Calculated properties

* (11-20)-oriented In5N3P2 surface [R3m, rhombohedral], film 3.7 angstroms in thickness: PBEsol theoretical band gap 1.4 eV